DFT results

* C14H22CoN4O12 (space group #2): r2SCAN+rVV10 heat of formation -0.63 eV atom⁻¹
* cristobalite-type AsBO4 (space group #82), temperature: 300: Boltzmann equation in r2SCAN Tr(κ_L)/3 at 300 K from DFT (r2SCAN) and the Boltzmann transport equation 41.29 W/(m·K), lattice thermal conductivity along the least conductive direction at 300 K (r2SCAN) 36.4 W/(m·K), ratio of κ_L in the most conductive direction to that in the least conductive at 300 K (Boltzmann transport, r²SCAN) 1.20, r2SCAN BTE mode-averaged phonon linewidth normalized by frequency at 300 K 0.69 %, off-diagonal fraction κ_OD/κ_L at 300 K (BTE, r2SCAN) 0.24 %
* Cs3ErPr2Te6 (space group #12): r2SCAN+rVV10 cell volume per atom 40.5 Å^3/atom
* P4132 Mo3Al2C(110) on Fd-3m Gd2Ti2O7(110): r2SCAN+rVV10 (remark: this method failed a lab check: work of separation) W_sep 1.58 J m⁻²
* Rb3K3Hg3Te2Se (space group Imm2), at 2 GPa: M08-HX calculated band gap 4.53 eV
* zircon-type LuO4V (space group #141), substitutional Si on the vanadium site (Si_{V}): r2SCAN with HSE06 band edges (remark: further charges may be stable) zero-phonon line for electron capture in charge state 0 3.04 eV, Franck-Condon shift d_FC for capture of an electron by a center of charge 0 0.98 eV, avg. phonon energy (e⁻ capture at q = 0) 63 meV, S (Huang–Rhys, lower bound) for e⁻ capture at q = 0 15.4, configuration-coordinate crossing-point barrier for electron capture by the 0 charge state 1.09 eV, photoluminescence peak energy for radiative recombination of a conduction-band electron with the defect in charge state 0 2.07 eV
* CMgN2 (space group #194), substitutional Cu on the Mg site (Cu_{Mg}), in the growth that favours it most: r2SCAN with HSE06 band edges defect formation energy E^f for a mid-gap Fermi level 3.38 eV
* Ta2Co on a β-Ga2O3(100) substrate: r²SCAN specific interfacial energy -0.11 J m⁻²
* GaYZn (space group #186): r²SCAN bulk modulus K 81 GPa
* AuBrCsI2 (space group #139): r2SCAN+rVV10 heat of formation -0.89 eV atom⁻¹
* Br4Li2Mg (space group #65): HSE calculated band gap 5.83 eV
* DyAg(C2O4)(SO4)·H2O (space group #12): r2SCAN+rVV10 mass density 4.21 g/cm³
* Hg5O4Cl2 (space group Ibam), (010) surface, ending in half a plane of Hg over Cl, from the bulk band edges: r²SCAN E_vac − E_VBM 6.62 eV
* AgAsK2 (space group #63), electrons: r2SCAN+SOC highest power factor normalised by the relaxation time at 300 K with a Seebeck coefficient of magnitude no less than 100 microvolts per K 4.0 ×10¹⁰ W/(m K² s), highest power factor normalised by the relaxation time at 600 K with a Seebeck coefficient of magnitude no less than 100 microvolts per K 14 ×10¹⁰ W/(m K² s), highest power factor normalised by the relaxation time at 900 K with a Seebeck coefficient of magnitude no less than 100 microvolts per K 37 ×10¹⁰ W/(m K² s)
* Hf0.75Ti0.25B2 (space group #191), random alloy: r²SCAN mean nearest-neighbor Ti–B bond distance 2.46 Å, mean nearest-neighbor Hf–B bond distance 2.49 Å
* ZrTiSi4 (space group Amm2): r²SCAN 11 component of the elastic stiffness tensor in Voigt notation 310 GPa, 12 component of the elastic stiffness tensor in Voigt notation 89.0 GPa, 13 component of the elastic stiffness tensor in Voigt notation 65.9 GPa, 22 component of the elastic stiffness tensor in Voigt notation 264 GPa, 23 component of the elastic stiffness tensor in Voigt notation 74.5 GPa, 33 component of the elastic stiffness tensor in Voigt notation 190 GPa
* Ag2CuGaSe4 (space group I-4): r²SCAN CIELAB lightness 30, CIELAB red-green coordinate a* 25, CIE 1976 b* coordinate -23, metric chroma C*_ab 34
* Ga3Mg2Zn3 (space group #47): r²SCAN principal EFG component V_zz at the Mg site 0.02 ×10²¹ V/m²
* N24Re10Ta5Ti (space group #2): r²SCAN mass density 11.90 g/cm³, signed distance to the hull of all other phases (positive above) 26 meV atom⁻¹, atomization energy per atom 6.42 eV atom⁻¹, electronic DOS g(E_F) 0.13 per eV per atom
* Ba3(BO3)As (space group P63/mmc), As vacancy, in the growth that favours it most: r2SCAN with HSE06 band edges (remark: further charges may be stable) ΔE_f(q = +2) with the Fermi energy at the VBM -1.54 eV, ΔE_f(q = +1) with the Fermi energy at the VBM -0.69 eV, ΔE_f(q = 0) with the Fermi energy at the VBM 1.54 eV
* SrClI (space group P4/nmm): evGW0@r2SCAN calculated direct band gap 6.415 eV
* Ni2PdSi2 (space group #127): r²SCAN heat of formation -0.51 eV atom⁻¹
* BaSrAuP (space group F-43m), at 300 K: r2SCAN+rVV10 frequency at which the normalised accumulated lattice thermal conductivity for 100 nm crystallites reaches 50% 73 1/cm, frequency at which the normalised accumulated lattice thermal conductivity for 100 nm crystallites reaches 90% 168 1/cm
* Mo2RhIr (space group Pmm2): r²SCAN average imaginary part of the interband relative permittivity (800–2500 nm) 30